ordered In0.125Ga0.875N [Cm], substitutional C impurity at the N site (CN), site 2a at 0.69 0 0.0; r2SCAN with HSE06 band edges (remark: further charges may be stable); transition level above valence band (0/-1): 0.75 eV; transition level below conduction band (0/-1): 1.94 eV
amorphous Si3N4, Si-on-N antisite (SiN), mean over sites; hybrid DFT (HSE06) (remark: this method failed its lab check in oxides; a learned potential made the glass); transition level above valence band (+2/+1): 0.53 eV; transition level below conduction band (+2/+1): 3.68 eV; transition level above valence band (+1/0): 2.36 eV; transition level below conduction band (+1/0): 1.85 eV; transition level above valence band (0/-1): 2.06 eV; transition level below conduction band (0/-1): 2.15 eV
HgBeS2 [Pna21], F on S's site, site 4a at 0.11 0.16 0.6; hybrid DFT (HSE06); transition level above valence band (+1/-1): 1.80 eV; transition level below conduction band (+1/-1): 0.78 eV
orthorhombic V2O5 [Pmmn], substitutional Mo impurity at the vanadium site (Mo_V); r2SCAN+rVV10 with HSE06 band edges (remark: further charges may be stable); transition level above valence band (+1/0): 2.68 eV; transition level below conduction band (+1/0): 0.58 eV
amorphous HfSiO4, As on Hf's site, mean over sites; DFT (r2SCAN) (remark: the same calculation in HSE06 failed its lab check; a learned potential made the glass); transition level above valence band (+1/0): 1.86 eV; transition level above valence band (0/-1): 1.07 eV; transition level above valence band (+1/-1): 1.46 eV
4M-YSeF, substitutional Cl impurity at the Se site (ClSe), site 2e at 0.16 0.25 0.99; hybrid DFT (HSE06) (remark: further charges may be stable); transition level above valence band (+1/0): 2.98 eV; transition level below conduction band (+1/0): 0.07 eV
AgCd2InS4 [I-42m], vacancy on the Ag sublattice (VAg); hybrid DFT (HSE06) (remark: further charges may be stable); transition level above valence band (+1/-1): 0.17 eV; transition level below conduction band (+1/-1): 1.59 eV
Ag2CuAsO4 [P1], substitutional Mo impurity at the As site (MoAs); r2SCAN with HSE06 band edges (remark: further charges may be stable); transition level above valence band (+1/0): 0.99 eV; transition level below conduction band (+1/0): 0.11 eV
Ba3Al(BO3)3 [R-3], B-on-Al antisite (BAl); hybrid DFT (HSE06); transition level above valence band (0/-1): 5.31 eV; transition level below conduction band (0/-1): 1.04 eV; transition level above valence band (-1/-2): 5.42 eV; transition level below conduction band (-1/-2): 0.92 eV; transition level above valence band (-2/-3): 6.01 eV; transition level below conduction band (-2/-3): 0.33 eV
CuHg2AlTe4 [Pmn21], substitutional Li impurity at the Hg site (LiHg); r2SCAN+rVV10 with HSE06 band edges; transition level above valence band (0/-1): 0.03 eV; transition level below conduction band (0/-1): 0.98 eV
AlN [P42/mnm], N-on-Al antisite (NAl); r2SCAN with HSE06 band edges; transition level above valence band (-1/-2): 3.11 eV; transition level below conduction band (-1/-2): 2.09 eV; transition level above valence band (-2/-3): 4.14 eV; transition level below conduction band (-2/-3): 1.06 eV; transition level above valence band (-3/-4): 4.32 eV; transition level below conduction band (-3/-4): 0.88 eV
Mg3TeO6 [R-3], substitutional Cl impurity at the O site (ClO), site 18f at 0.03 0.2 0.4; r2SCAN with HSE06 band edges; transition level above valence band (+1/0): 4.18 eV; transition level below conduction band (+1/0): 0.92 eV; transition level above valence band (0/-1): 4.29 eV; transition level below conduction band (0/-1): 0.80 eV
ordered ZnTe0.75Se0.25 [P-43m], Te-on-Zn antisite (TeZn); hybrid DFT (HSE06) (remark: further charges may be stable); transition level above valence band (+2/+1): 0.30 eV; transition level below conduction band (+2/+1): 1.78 eV; transition level above valence band (+1/0): 0.43 eV; transition level below conduction band (+1/0): 1.65 eV; transition level above valence band (0/-2): 1.51 eV; transition level below conduction band (0/-2): 0.58 eV
Sr(SCN)2 [C2/c], substitutional Si impurity at the N site (SiN); r2SCAN with HSE06 band edges; transition level above valence band (+3/+2): 0.57 eV; transition level below conduction band (+3/+2): 4.44 eV; transition level above valence band (0/-1): 3.04 eV; transition level below conduction band (0/-1): 1.97 eV
SiSe2 [I-42d], substitutional O impurity at the Se site (OSe); hybrid DFT (HSE06); transition level above valence band (0/-2): 3.19 eV; transition level below conduction band (0/-2): 0.08 eV
SrGaTaO5 [C2/c], substitutional Si impurity at the Ga site (SiGa); r2SCAN with HSE06 band edges (remark: further charges may be stable); transition level above valence band (+1/0): 4.79 eV; transition level below conduction band (+1/0): 0.44 eV
2H-MoS2 [P63/mmc], Cl on S's site next to Re on Mo's site; hybrid DFT (HSE06); transition level above valence band (+2/+1): 0.10 eV; transition level below conduction band (+2/+1): 1.34 eV; transition level above valence band (+1/0): 0.59 eV; transition level below conduction band (+1/0): 0.85 eV
amorphous TiO (atomic ratio Ti:O = 33.3:66.7), O interstitial (O_i), mean over sites; hybrid DFT (HSE06) (remark: this method failed its lab check; a learned potential made the glass); transition level above valence band (0/-2): 2.22 eV; transition level below conduction band (0/-2): 2.03 eV
MgTi2O2(PO4)2 [P21/c], vacancy on the Mg sublattice (VMg); hybrid DFT (HSE06); transition level above valence band (-1/-2): 1.78 eV; transition level below conduction band (-1/-2): 3.29 eV
theta-Al2O3 [C2/m], vacancy-Hf pair (VAl–HfAl); hybrid DFT (HSE06) (remark: at or just beyond a band edge in HSE06); transition level above valence band (-2/-3): 6.73 eV; transition level below conduction band (-2/-3): -0.16 eV
ordered Hf0.5Zr0.5O2 [Pc], Sr-Sr pair (SrHf–SrHf), an ordered alloy; hybrid DFT (HSE06) (remark: the host may rearrange around Sr_Hf–Sr_Hf(+1); a lower state of Sr_Hf–Sr_Hf(+1) may be missing; the host may rearrange around Sr_Hf–Sr_Hf(0)); transition level above valence band (+1/0): 0.74 eV; transition level below conduction band (+1/0): 4.84 eV
CaSn(BO3)2 [R-3], Ca vacancy; DD-RSH-CAM; transition level above valence band (+3/+1): 2.39 eV; transition level below conduction band (+3/+1): 5.59 eV; transition level above valence band (+1/-1): 2.64 eV; transition level below conduction band (+1/-1): 5.34 eV; transition level above valence band (-1/-2): 2.99 eV; transition level below conduction band (-1/-2): 5.00 eV
Sr2Ca(BO3)2 [R-3m], vacancy on the O sublattice (VO); r2SCAN with HSE06 band edges (remark: further charges may be stable; The perfect crystal gains by a distortion that a defect or a carrier set off in another calculation, so it is probably unstable at 0 K, and these numbers are for the undistorted form); transition level above valence band (+2/+1): 2.67 eV; transition level below conduction band (+2/+1): 2.55 eV; transition level above valence band (+1/0): 3.05 eV; transition level below conduction band (+1/0): 2.17 eV
hexagonal perovskite Ba5Ta4O15, vacancy on the O sublattice (VO), site 6i at 0.16 0.84 0.39; r2SCAN with HSE06 band edges (remark: further charges may be stable); transition level above valence band (+2/+1): 3.64 eV; transition level below conduction band (+2/+1): 0.89 eV